Computed values

- Sc₂NiPd (P4/mmm, tetragonal): DFT-r2SCAN mean Bader basin volume (Sc) 10.9 Å³, mean Bader basin volume (Ni) 21.1 Å³, mean Bader basin volume (Pd) 24.4 Å³
- Rb₃NbS₄ (Pnma, orthorhombic): r²SCAN+rVV10 electron effective mass 2.40 electron masses
- MgAg₂Zn (I4̄m2, tetragonal): DFT-r2SCAN reflectance (450 nm) 77 %, reflectance (550 nm) 70 %, reflectance (633 nm) 76 %, reflectance (650 nm) 77 %
- Ca₂V₂O₇ (C2/m, monoclinic), F at the O position (F_O), site 4i at 0.39 0 0.71: r²SCAN with HSE06 band edges (remark: further charges may be stable) unpaired electrons (charge +1) 0.00, unpaired electrons (charge 0) 1
- La₂NBr₂F (Ibam, orthorhombic), vacant La site (Vac_La), in the growth that favours it most: r²SCAN with HSE06 band edges (remark: further charges may be stable) formation energy with Fermi level in mid gap 4.18 eV
- Ca₂AgO₆I (R3, rhombohedral), +3% uniaxial strain along [1-100]: DFT-PBEsol lattice constant c 15.04 Å, density 4.735 g/cm³, mean distance to the nearest neighbour 2.015 Å, shortest distance from Ag to its first shell of neighbours 2.200 Å, longest distance from Ag to its first shell of neighbours 2.228 Å, mean transverse strain -1.433 %
- BaPd₄Pt (Cmmm, orthorhombic): DFT-r2SCAN electrons per atom (filled shells, Ba 5p) 6.0, band centre from the Fermi level (filled shells, Ba 5p) -12.68 eV, electrons per atom (filled shells, Pd 4d) 9.4, band centre from the Fermi level (filled shells, Pd 4d) -2.42 eV, electrons per atom (filled shells, Pt 5d) 9.1, band centre from the Fermi level (filled shells, Pt 5d) -2.72 eV
- Sc3As2Se (Immm): DFT-r2SCAN elongation of the equilibrium shape 1, flatness of the equilibrium shape 1.02, mean surface energy of the equilibrium shape 0.679 J/m², formation energy of a 5 nm particle -1.596 eV per atom, sphericity of the equilibrium shape 0.81